Calculated properties

hexagonal Zr3Y [No. 194] | SevenNet-l3i5 (machine-learned potential) | unit cell volume: 204.6 Å³ | number of formula units Z: 2
Er(OH)Se [Pnma] | r2SCAN+rVV10 | unit cell volume (16 atoms): 255.2 Å³ | volume per atom: 15.95 Å³